Compound, Space group, System, measured, Theory, Theoretical min. direct gap [eV]
SrCaZn2Cl8, I-4, +1.8% shear strain between [001] and [110], -, hybrid DFT (HSE06), 5.941
B1 NaCl, -, under biaxial strain of +1.5% in the (110) plane, "unstrained NaCl (NaCl type, Fm-3m): band gap 8.5 eV", HSE06@PBE, 6.327
C2As2F12N2Te4, P21/c, at 4 GPa, -, rev-vdW-DF2, 1.366
ordered Sn0.25Si0.75, P-4m2, -, -, evGW0@r2SCAN, 1.053